Computed values

[PET-MAD-S 1.6 (machine-learned potential)] YGaSe2H2 [Pmm2, #25]: volume of the conventional unit cell = 93.24 Å³, number of atoms in the cell = 6
[r²SCAN] Be3MoN3 [P63/mmc, #194]: cell volume (14 atoms) = 107.2 Å³
[r²SCAN+rVV10] ordered Sn0.5Ge0.5F4 [Cmmm, #65]: unit-cell volume (20 atoms) = 236.0 Å³
[r²SCAN] Li24Nb7VO32 [R3m, #160]: cell volume V (hexagonal axes) = 1755 Å³, number of formula units Z = 3
[r²SCAN] Rh3GaSb [P4/nmm, #129]: volume of the conventional unit cell (Z = 2) = 162.9 Å³
[r²SCAN] Ca2Cu8Sb3As [Amm2, #38]: cell volume V = 490.3 Å³, number of formula units Z = 2
[HSE06+D3] CuHgTeBr [Pmma, #51]: conventional cell volume = 447.0 Å³, number of formula units Z = 4
[PET-OMAD-S (machine-learned potential)] CaPdPtGe2 [I-4m2, #119]: unit cell volume (Z = 2) = 184.3 Å³
[r²SCAN] KInMo2O8 [P-3m1, #164]: unit cell volume (12 atoms) = 213.0 Å³
[GGA-PBEsol] BeTl2PbTe4 [Fmm2, #42]: cell volume V (96 atoms) = 2821 Å³
[SevenNet-l3i5+D3(BJ) (machine-learned potential)] Mg2SeS [Pmc21]: cell volume = 192.1 Å³, number of formula units Z = 2
[r²SCAN+rVV10] Ni3Cu2Ga [Cmmm, #65]: cell volume = 132.5 Å³, number of formula units Z = 2
[GGA-PBE] HfTi3Si4 [P21/m]: unit cell volume (16 atoms) = 248.3 Å³
[r²SCAN+rVV10] Zn2GaO2N [P63mc, #186]: cell volume V = 139.1 Å³, number of atoms in the cell = 12
[PET-OMat-S+D3(BJ) (machine-learned potential)] Hf4Ir3RhAs4 [P-43m, #215]: unit cell volume (12 atoms) = 222.6 Å³
[PET-MAD-S 1.6 (machine-learned potential)] Ag5PS4Cl2 [Amm2]: unit cell volume = 517.0 Å³, number of formula units Z = 2